DFT results

## intermetallic SrCd2 in P63/mmc, No. 194
r2SCAN meta-GGA results
magnetic moment: 0.00 μB/formula unit